Calculated properties

| Formula | Space group | Theory | Volume [Å³/atom] |
|---|---|---|---|
| Ba₂Lu₂S₅ | No. 46 | r2SCAN | 29.5 |